- intermetallic Cu4Ag2GaSn (space group Amm2): r²SCAN unit cell volume 236.5 Å³, number of atoms in the cell 16
- HgNiO3 (space group R-3): r2SCAN+U unit cell volume (hexagonal axes, Z = 6) 341.7 Å³
- intermetallic NiCu4 (space group I4/m): PET-OMat-S (machine-learned potential) unit cell volume (10 atoms) 115.3 Å³, volume per atom 11.53 Å³
- scheelite-type hafnium germanate: revPBE+D3 unit cell volume 251.8 Å³, number of formula units Z 4
- ordered SnS0.25Se0.75 (space group Pm): rev-vdW-DF2 unit cell volume (8 atoms) 214.3 Å³
- SnAsTe3 (space group R3m): rVV10 unit cell volume (hexagonal axes) 470.8 Å³, number of formula units Z 3
- monoclinic LiVO3 (space group C2/c): r2SCAN+rVV10 unit cell volume (40 atoms) 454.4 Å³
- Ti2Zr2Si3Ge (space group Pm): PBEsol unit cell volume 129.5 Å³, number of atoms in the cell 8
- vanadium gallium boride V3GaB8 (space group P-6m2): PBEsol unit cell volume (12 atoms) 100.9 Å³, volume per atom 8.410 Å³
- zirconium palladium silicide ZrPd2Si3 (space group I4/mmm): r²SCAN unit cell volume 388.4 Å³, number of atoms in the cell 24
- Sr8TiRuO12 (space group R-3): PBEsol unit cell volume (hexagonal axes, Z = 3) 960.0 Å³
- intermetallic BaPt2Au (space group R-3m): PBEsol unit cell volume (hexagonal axes) 297.6 Å³, number of atoms in the cell 12, volume per atom 24.80 Å³
- indium gallium aluminum nitride InGa3Al2N6 (space group Cm): MACE-MPA-0 (machine-learned potential) unit cell volume (24 atoms) 287.6 Å³
- triclinic disilver dimolybdate: HSEsol unit cell volume (Z = 2) 290.4 Å³
- scandium tungsten carbide ScWC2 (space group P6_3/mmc): r²SCAN unit cell volume (Z = 2) 88.48 Å³
- vanadium cobalt platinum silicide VCo2PtSi2 (space group P2_1/m): SCAN unit cell volume (Z = 2) 142.0 Å³, volume per atom 11.83 Å³
- γ-germanium(IV) nitride (space group Fd-3m): PBE unit cell volume 576.0 Å³, number of atoms in the cell 56
- alpha-cristobalite SiO2 (space group P41212): PET-OMat-S (machine-learned potential) unit cell volume (Z = 4) 183.3 Å³
- zirconium cobalt bismuth antimonide Zr2Co2BiSb (space group P-4m2): PBE unit cell volume 116.8 Å³, number of formula units Z 1
- ordered Ta0.25Nb0.75N (space group Cmmm): PET-MAD-S 1.6 (machine-learned potential) unit cell volume 172.3 Å³, number of atoms in the cell 16
- β-Si3N4 (space group P63/m): r²SCAN unit cell volume (14 atoms) 145.5 Å³
- intermetallic Ag2Au3Sn (space group C2): TPSS unit cell volume (12 atoms) 218.2 Å³
- TiAs (space group P-6m2): PBEsol unit cell volume (2 atoms) 33.97 Å³
- intermetallic ZrFe3Co3Ga6 (space group P-1): r²SCAN unit cell volume (Z = 1) 177.1 Å³
- intermetallic HfSn2 (space group P6_222): r2SCAN+rVV10 unit cell volume (Z = 3) 197.9 Å³
- intermetallic LaPdNi4 (space group Cmmm): PBEsol unit cell volume (12 atoms) 174.2 Å³
- YbO (space group Fm-3m): r2SCAN+D3(BJ)-ATM unit cell volume 107.6 Å³, number of formula units Z 4
- Zr4Co7Ga6 (space group Im-3m): r²SCAN unit cell volume 498.1 Å³, number of formula units Z 2
- indium gallium nitride In2GaN3 (space group P3m1): PBEsol unit cell volume (12 atoms) 169.2 Å³, volume per atom 14.10 Å³
- Ga4SbAs3 (space group P-43m): PET-OMat-S (machine-learned potential) unit cell volume 202.8 Å³, number of formula units Z 1
- strontium calcium magnesium sulfide SrCa4MgS6 (space group C2/m): r²SCAN unit cell volume 552.2 Å³, number of atoms in the cell 24, volume per atom 23.01 Å³
- calcium copper selenide CaCuSe2 (space group P4/mmm): MACE-MPA-0 (machine-learned potential) unit cell volume (Z = 1) 93.69 Å³